Calculated properties

Compound  Symmetry  Method  Néel temperature T_N with the 4f magnetic moments neglected [K]  Magnetic ordering temperature in the mean-field approximation with 4f moments omitted [K]  Weiss temperature neglecting the 4f magnetic moments [K]  Total magnon bandwidth W_mag [meV]  Spin-wave velocity v_sw (maximum) [km/s]
orthorhombic praseodymium cuprate  Cmce  DFT-r2SCAN  245  455  -210  471  160